First-principles data

Within r²SCAN, LaMgPt4 (F-43m) is found to have a real permittivity ε′ at 633 nm of 0.86 and an imaginary part of the dielectric constant at a wavelength of 633 nm of 20.
K₂Na₃TlO₄ (Pnnm) was studied in r²SCAN, where its mean Bader effective charge QB of K equals 0.81 e, its mean Bader effective charge QB of Na equals 0.84 e, its mean Bader effective charge QB of Tl equals 1.23 e and its mean Bader effective charge QB of O equals -1.35 e.
Mn on Zr's site in ZrO2 (P42/nmc) was studied in r²SCAN with HSE06 band edges, where its unpaired electron number in the q = +3 state equals 0.00, its unpaired electron number in the q = +1 state equals 2, its unpaired electron number in the q = 0 state equals 3, its unpaired electron number in the q = -1 state equals 4 and its unpaired electron number in the q = -2 state equals 5.
MoPd4 (R-3m) (-1.5% biaxial strain in the (0001) plane) was studied in r²SCAN, where its minimum optical phonon frequency ω_min at the Γ point (imaginary modes negative) equals 52.07 cm-1.
A statistically disordered mixed crystal of Ge₀.₆₂₅V₀.₃₇₅S (Pnma) was studied in r²SCAN+rVV10, where its alloy mixing energy E_mix equals 111.8 meV per atom, its regular-solution coefficient of the mixing energy equals 0.954 eV per shared site, its ρ equals 4.33 g/cm^3 and its unit-cell volume increase over the Vegard value equals -2.5 %.
Ti2FeNi9 (P4/mmm) was studied in r²SCAN, where its imaginary part of the dielectric constant due to interband transitions at 0.5 eV equals 31, its imaginary part of the dielectric constant due to interband transitions at 0.75 eV equals 32, its imaginary part of the dielectric constant due to interband transitions at 1 eV equals 45, its imaginary part of the dielectric constant due to interband transitions at 1.25 eV equals 55, its imaginary part of the dielectric constant due to interband transitions at 1.5 eV equals 62 and its imaginary part of the dielectric constant due to interband transitions at 2 eV equals 39.
Y₂PtGe₂ (P4/mbm) was studied in r²SCAN, where its 4d-projected local density of states at the Fermi level per eV per yttrium atom equals 0.61, its 5d-projected local density of states at the Fermi level per eV per platinum atom equals 0.27, its 4s-projected local density of states at the Fermi level per eV per germanium atom equals 0.037 and its 4p-projected local density of states at the Fermi level per eV per germanium atom equals 0.13.
TiVMo2O6 (R3) was studied in r²SCAN+U, where its C15 equals -7.1 GPa.
Within vdW-DF3-opt2, a substitutional chlorine dopant (Cl_C) (site 1 of 2) in hexagonal graphite (C) (1-in-48 replacement) (remark: doubtful: the cell's symmetry or starting geometry may have kept it from a lower structure) is found to have a substitution energy of 9.70 eV.
Within HSE, ordered Hf₀.₅Ti₀.₅SnS₄ (C2/m) (under biaxial strain of +2.4% in the (001) plane) is found to have a distance from titanium to the furthest atom in its first coordination sphere of 2.507 angstrom and an out-of-plane strain normal to (001) of -1.007 %.
Within r²SCAN, HfZrNiCu (Amm2) is found to have a ρλ along the worst axis of 18.4 ×10⁻¹⁶ Ω m² and a degree of spin polarization of the current of -4 %.
Within r²SCAN, Sc₂Rh₄Ir₂B (I4/mmm) is found to have a ρλ along the worst axis of 10.5 ×10⁻¹⁶ Ω m².
tetragonal LiMnO₂ (I4₁/amd) was studied in r²SCAN+U, where its conduction-band effective mass equals 2.70 m₀.
Within r²SCAN+rVV10, hexagonal PdTe (0001) on top of cubic LaRh₂ (111) is found to have a d_min (film–substrate) of 2.53 angstrom and a work function difference (PdTe minus LaRh₂) of 1.54 eV.
Within r²SCAN, NiCu₂In₅Sn (P3m1) is found to have a ρ of 7.93 g/cm^3, an energy relative to competing phases of 12 meV per atom, a cohesive energy Ec of 3.17 eV atom⁻¹ and an electronic DOS g(EF) of 0.36 per eV per atom.
HfWCr (Imma) was studied in r²SCAN, where its compression modulus equals 172 GPa.
the (101̄0) Sc₃PdPt₂In₃ surface (P6̄2m) (terminated by half a layer of ScPdIn, with In beneath) was studied in r²SCAN, where its outward shift δz of outer Sc atoms with respect to mid-slab equals -0.47 angstrom, its outward shift δz of outer Pd atoms with respect to mid-slab equals -0.19 angstrom and its outward shift δz of outer In atoms with respect to mid-slab equals 0.23 angstrom.
Rb₂Na₂InTi₄SbTe₈ (Cm) (double counting: fixed, kelvin: 300) was studied in PBEsol+DMFT at 300 K with a fixed double counting, where its relative DMFT spectral weight of the magnetic ions at the poorer gap edge (taken as 0 for no gap or a gap set by a wide band) equals 0.00 %.
LaTeF (P4/nmm) was studied in LDA, where its theoretical minimum direct energy gap equals 0.399 eV.
A statistically disordered mixed crystal of Cu₀.₄₆₇Pd₀.₅₃₃RhO₂ (R3̄m) was studied in r²SCAN, where its mean atomic volume equals 11.9 Å³ per atom.
Y₂AsBi (P4/mmm) was studied in sX-LDA, where its DOS within ~0.2 eV of EF equals 0.087 states/eV per atom.
Within r²SCAN, LaNi3CuZn (P2/m) is found to have a heat of formation of -0.29 eV atom⁻¹.
Within GGA-PBEsol, LiH (Fm3̄m) is found to have a theoretical minimum direct energy gap of 2.736 eV.
SnZn2SeS2 (C2/m) was studied in GGA-PBEsol, where its mean atomic volume equals 21.1 Å³ per atom.
Within r²SCAN+U, at the ground state's structure, SrSc₂O₄ (Pnma) is found to have an estimated depth of the Ce³⁺ 5d level below the conduction band edge of 0.55 eV.
Within r²SCAN, Sc2HfRu3 (P4/mmm) is found to have an unscreened Drude plasma energy of 6.51 eV, a first (lowest) plasmon energy of 11.85 eV, a total solar absorptance of an opaque surface of 44 %, a light transmittance τv of a 10 nm layer of 27 %, a width of the photon-energy range with hyperbolic dispersion of 0.00 eV and a ⟨ε2^inter⟩ (800–2500 nm) of 9.5.
Within HSE, electrons in TbIrSi3 (I4mm) is found to have a thermopower S with 1e+18 carriers/cm³ at 600 K of 5 μV/K, a thermopower S with 1e+19 carriers/cm³ at 600 K of 5 μV/K, a thermopower S with 1e+20 carriers/cm³ at 600 K of 5 μV/K and a thermopower S with 1e+21 carriers/cm³ at 600 K of 4 μV/K.
Within r²SCANh, Hg₅Zn₇S₁₂ (P2₁) is found to have a mean atomic volume of 21.9 Å³ per atom.
TiTaMo (C2/m) was studied in r²SCAN, where its G equals 73 GPa and its Young's modulus E equals 195 GPa.
Within r²SCAN, BaAgScF₆ (P3̄1c) is found to have an electric field gradient (EFG) Vzz at scandium nuclei of 0.27 ×10²¹ V/m², an asymmetry parameter η of the Sc EFG tensor of 0.00, a magnitude of e²qQ/h at the Sc site of 1.45 MHz, a frequency of the uppermost Sc NQR line of 0.311 MHz, an electric field gradient (EFG) Vzz at fluorine nuclei of -2.83 ×10²¹ V/m² and an asymmetry parameter η of the F EFG tensor of 0.26.
Within r²SCAN, the (010) surface of ZrTa2C3 (Immm) (ending in ZrTa2C3 over ZrTa2C3) is found to have a work function φ of 3.32 eV.
HfO₂ covered by crystalline TiYN₂, interfacial oxygen 7 nm⁻² was studied in r²SCAN with HSE06 band edges (remark: a learned potential made the glass; doubtful), where its Schottky barrier to the valence band equals 4.45 eV.